Formula  Space group  Theory  Remark  Result
SrSnTi2O6  P4/mmm  SevenNet-0 (machine-learned potential)  -  volume of the unit cell 123.1 Å³; number of atoms in the cell 10
HfMoN<sub>2</sub>  P-6m2  DFT-LDA  -  volume of the unit cell (Z = 1) 41.11 Å³; volume per atom 10.28 Å³
O<sub>7</sub>P<sub>2</sub>RbSc  R3m  DFT (PBEsol)  -  volume of the unit cell (hexagonal axes) 497.0 Å³; number of formula units Z 3; volume per atom 15.06 Å³
W2Co3Ge  P63/mmc  r2SCAN meta-GGA  -  volume of the unit cell 147.7 Å³; number of atoms in the cell 12
HfMoTi2O8  P422  PET-OMat-S (machine-learned potential)  -  volume of the unit cell 124.7 Å³; number of atoms in the cell 12
Ca<sub>3</sub>Ga<sub>2</sub>Sr<sub>2</sub>  C2/m  r2SCAN meta-GGA  -  volume of the unit cell (14 atoms) 499.5 Å³
tungsten difluoride dioxide (WO<sub>2</sub>F<sub>2</sub>)  Cmcm  rev-vdW-DF2  -  volume of the unit cell 259.1 Å³; number of atoms in the cell 20; volume per atom 12.96 Å³
BaBiHgKO<sub>6</sub>  F-43m  r2SCAN meta-GGA  -  volume of the unit cell 601.2 Å³; number of atoms in the cell 40
Be<sub>4</sub>C<sub>2</sub>NSc  R3m  r2SCAN meta-GGA  -  volume of the unit cell (hexagonal axes) 190.6 Å³; number of formula units Z 3
FeH<sub>3</sub>O<sub>4</sub>Tl  P1  r2SCAN+U+rVV10  -  volume of the unit cell (18 atoms) 202.0 Å³; volume per atom 11.22 Å³
CClN  I4mm  DFT-LDA  -  volume of the unit cell (Z = 2) 125.8 Å³
Ge<sub>2</sub>Mg<sub>4</sub>PdRh  P-6m2  PET-OMat-S (machine-learned potential)  -  volume of the unit cell (Z = 1) 143.4 Å³
Au<sub>2</sub>CaF<sub>8</sub>Sr  I422  DFT (PBEsol)  -  volume of the unit cell (24 atoms) 359.0 Å³
C<sub>2</sub>Ge<sub>2</sub>Si<sub>3</sub>Ta  P-4m2  DFT (PBEsol)  -  volume of the unit cell (8 atoms) 115.6 Å³
O<sub>6</sub>TiZr<sub>2</sub>  Pbcn  r2SCAN meta-GGA  -  volume of the unit cell 393.5 Å³; number of atoms in the cell 36
FeNi<sub>2</sub>Y<sub>2</sub>  Immm  r2SCAN meta-GGA  -  volume of the unit cell (10 atoms) 182.5 Å³; volume per atom 18.25 Å³
CaZn<sub>4</sub>  I4/mmm  r2SCAN meta-GGA  -  volume of the unit cell (10 atoms) 184.8 Å³
InSn2Te3  P-3m1  r2SCAN meta-GGA  -  volume of the unit cell (Z = 1) 189.2 Å³; volume per atom 31.53 Å³
Ge2SSe  Cm  PET-MAD-S 1.6 (machine-learned potential)  doubtful: it relaxed to a cell whose proportions differ from the given one's by over 8%  volume of the unit cell (8 atoms) 179.8 Å³
AlMg<sub>3</sub>P<sub>3</sub>  P2<sub>1</sub>/c  r2SCAN meta-GGA  -  volume of the unit cell (Z = 4) 603.4 Å³
Ga<sub>4</sub>Mn<sub>3</sub>PdY<sub>2</sub>  P-4m2  r2SCAN meta-GGA  -  volume of the unit cell (10 atoms) 186.2 Å³
technetium trioxide (TcO<sub>3</sub>)  Pnma  HSE06 hybrid DFT  -  volume of the unit cell (16 atoms) 230.7 Å³
BaO<sub>8</sub>P<sub>2</sub>Ti  P-3m1  DFT (PBEsol)  -  volume of the unit cell (Z = 1) 167.4 Å³
alpha-NaO<sub>2</sub>V  -  r2SCAN+U  -  volume of the unit cell (hexagonal axes) 125.4 Å³; number of atoms in the cell 12
Mn<sub>2</sub>SnTe<sub>4</sub>  Cmmm  r2SCAN meta-GGA  not the ground state  volume of the unit cell (Z = 2) 397.6 Å³
BiInS<sub>2</sub>  P6<sub>3</sub>/mcm  DFT (PBEsol)  -  volume of the unit cell (Z = 6) 619.9 Å³; volume per atom 25.83 Å³
monoclinic Cu2GeS3  Cc  r2SCAN meta-GGA  -  volume of the unit cell (24 atoms) 438.6 Å³
Eu<sub>2</sub>Ge<sub>2</sub>OS<sub>6</sub>Zn  P-42<sub>1</sub>m  DFT (PBE)  -  volume of the unit cell 549.6 Å³; number of formula units Z 2
F<sub>7</sub>La<sub>2</sub>Rb  P6<sub>3</sub>/mmc  r2SCAN meta-GGA  -  volume of the unit cell 372.2 Å³; number of atoms in the cell 20
C1b MnPtSn  -  RPBE  -  volume of the unit cell (Z = 4) 247.6 Å³
As<sub>3</sub>GaIn<sub>2</sub>  C2/m  DFT (PBEsol)  -  volume of the unit cell (24 atoms) 522.9 Å³; volume per atom 21.79 Å³
Ba<sub>2</sub>Ga<sub>4</sub>Ge<sub>3</sub>Zn  P-4m2  r2SCAN meta-GGA  -  volume of the unit cell (Z = 1) 226.2 Å³